Calculated properties

r2SCAN+rVV10 predicts that Ca4Te3S in P2/c (remark: without LO-TO splitting) has a highest-frequency Γ mode without LO–TO splitting of 244 cm^-1.
r2SCAN predicts that largely disordered Sr3Ti/hafnium oxide (remark: a learned potential made the glass; this method failed its lab check) has a metal gate effective work function of 3.362 eV.
r2SCAN gives Li2AgSbS4 in I-4 (300 K) a lattice thermal conductivity (kL) of 1.5 W/mK, a kL (no isotope scattering) of 1.5 W/mK, a phonon thermal conductivity for a grain size of 100 nm of 0.91 W/mK, a lattice component of thermal diffusivity of 0.93 mm²/s, a constant-volume volumetric heat capacity ρc_v of 1.63 MJ/(m³ K) and a heat-capacity-weighted relative anharmonic linewidth (% of phonon frequency) of 4.0.
r2SCAN predicts that the (100) surface of In3Al5O12 in Ia-3d (ending in half a plane of InAl over 2 O, from the bulk band edges) has a valence band maximum below the vacuum level of 7.6 eV.
HSE06 gives Ti4NiCu in P4/mmm a DOS near EF (about ±0.2 eV) of 0.487 states/eV per atom.
r2SCAN predicts that W5Mo7 in P2/m has an absorptive part of the interband relative permittivity at 0.5 eV of 19, an absorptive part of the interband relative permittivity at 0.75 eV of 24, an absorptive part of the interband relative permittivity at 1 eV of 21, an absorptive part of the interband relative permittivity at 1.25 eV of 18, an absorptive part of the interband relative permittivity at 1.5 eV of 21 and an absorptive part of the interband relative permittivity at 2 eV of 29.
r2SCAN gives VRh2Ir in Cmcm an absorptive part of the interband relative permittivity at 3 eV of 30 and an absorptive part of the interband relative permittivity at 5 eV of 8.3.
MS-PBEl predicts that Ti3O in R32 (at p = 4 GPa) has a DOS near EF (about ±0.4 eV) of 0.667 states/eV per atom.
HSE06 gives a neutral Ga vacancy (site 2 of 3) in MnGa6 in Cmcm (28-atom cell) a DOS near EF (about ±0.4 eV) of 0.360 states/eV per atom, a spin polarization near the Fermi level of -7.13 %, a total magnetic moment per cell of 11.76 μB and a highest spin magnetic moment among all atomic sites of 3.439 μB.
r2SCAN+rVV10 with HSE06 band edges gives S(As) in Ge2SiAs3 in C2/m (Wyckoff 4i, x = 0.34, y = 0, z = 0.33, growth conditions giving the defect its lowest formation energy) a formation energy at the VBM for charge state +1 of 0.67 eV, a formation energy at the VBM for charge state 0 of 1.73 eV and a formation energy at the VBM for charge state -1 of 2.97 eV.
r2SCAN gives Pd2Bi in Cmcm an atomic volume of 19 Å3/atom.
r2SCAN gives the (110) surface of Dy2Pd2In in P4/mbm (ending in half a plane of In over Dy) a vertical relaxation of surface indium (negative towards the centre of the slab) of -0.15 Å.